Calculated properties

Crystal  Symmetry  System  Theory  Remark  net magnetization [μB per atom]
RbIn$_2$CrBr$_6$  P2$_1$/c  -  r2SCAN+U+rVV10  -  0.3
BaCoNiAs$_2$  I$\bar{4}$m2  -  HSE06  doubtful: it relaxed to a cell whose proportions differ from the given one's by over 8%  0.5
Cs$_7$In$_5$Si$_6$O$_{22}$  Pm  -  r2SCANh  -  0.0
Ni$_3$GeS$_5$  P2$_1$/c  -  r2SCAN+rVV10  -  0.0
NaAlNpO$_5$  C2/c  -  r2SCAN+U  -  0.0
Y$_3$Cr$_2$N$_6$  C2/m  -  r2SCAN  -  0.0
Ca$_4$Ga$_6$O$_{12}$(O$_2$)  Fmm2  -  HSE06  -  0.0
VCu3  P63/mmc  -  BLYP+SOC  not the ground state  0.5
CaMn$_3$SiGe$_3$O$_{12}$  R$\bar{3}$  on the lattice of CaCu3SiGe3O12  MS1  -  0.8
Ca$_2$Au$_3$As  Cmce  -  r2SCAN  -  0.0
Cd$_2$GaF$_7$  P2$_1$/c  -  r2SCAN  -  0.0
PbMn2Cl6  P-31m  -  DD-RSH-CAM  -  1.1